Simulation summary

LiTlO [C2/m, #12]
functional: DFT (LDA)
remark: doubtful: it includes the strain energy of another functional's geometry
total energy with respect to the Pmmn structure: 53.85 meV per atom